DFT results

Cu3Au-type Pd₃Pu; LDA (VWN) (remark: not the ground state); net magnetization 0.00 μ_B/atom
Rh₃NiLa₄ (Pmm2, orthorhombic); r2SCAN; net magnetization 0.00 μ_B/atom